Simulation summary

silver magnesium aluminum telluride AgMg<sub>2</sub>AlTe<sub>4</sub> (space group I-42m, #121), (101) facet, terminated by a half layer of Ag, with Te beneath, from the bulk band edges
functional: HSE06
surface electron affinity χ: 3.2 eV

ZnSnAsP (space group I212121), (011) surface, ending in half a plane of As over Zn, from the bulk band edges
functional: r2SCAN
surface electron affinity χ: 4.0 eV

calcium magnesium sulfide CaMg<sub>2</sub>S<sub>3</sub> (space group P-3m1, #164), (11-20) facet, slab thickness = 9.4 Å
functional: revTPSS
surface electron affinity χ: 2.5 eV

lanthanum yttrium oxide La<sub>11</sub>Y<sub>5</sub>O<sub>24</sub> (space group C2, #5), (001) facet, LaO<sub>2</sub>-terminated, with Y<sub>2</sub>O<sub>2</sub>, LaO<sub>2</sub> and LaO<sub>2</sub> beneath, from the bulk band edges
functional: r2SCAN
surface electron affinity χ: 1.2 eV

Ba<sub>4</sub>NaSb<sub>3</sub>O<sub>12</sub>(100) (space group Im-3m, #229), terminated by a half layer of Ba<sub>4</sub>O<sub>2</sub>, with O beneath, from the bulk band edges
functional: HSE06
surface electron affinity χ: 1.5 eV

ordered Ga<sub>0.2</sub>Al<sub>0.8</sub>P<sub>0.8</sub>As<sub>0.2</sub>(010) (space group Cm, #8), slab thickness = 5.8 Å
functional: HSE06
surface electron affinity χ: 4.9 eV

palladium(II) chloride, neutral V<sub>Cl</sub> in a sheet, 36-atom supercell
functional: PBEsol
electron affinity χ: 5.5 eV

BiMgO<sub>5</sub>As(01-1) (space group P-1, #2), O-terminated, with O beneath, from the bulk band edges
functional: HSE06
surface electron affinity χ: 3.9 eV

calcium aluminum molybdenum oxide Ca<sub>2</sub>AlMoO<sub>6</sub> (space group P2<sub>1</sub>/c, #14), (001) facet, terminated by 2 O, with AlMo beneath, from the bulk band edges
functional: r2SCAN+U
surface electron affinity χ: 3.9 eV

In<sub>2</sub>O<sub>5</sub>P(001) (space group P-1, #2), O-terminated, with In and In beneath, from the bulk band edges
functional: r2SCAN
surface electron affinity χ: 3.1 eV

ordered Ge<sub>0.1875</sub>Si<sub>0.8125</sub>(12-1) (space group P1, #1), Ge<sub>2</sub>Si<sub>6</sub>-terminated, with GeSi<sub>7</sub> beneath, from the bulk band edges
functional: HSE06
surface electron affinity χ: 4.1 eV

Na<sub>3</sub>OCl(100) (space group Pm-3m, #221), Na<sub>2</sub>O-terminated, with NaCl beneath, from the bulk band edges
functional: HSE06
surface electron affinity χ: 1.5 eV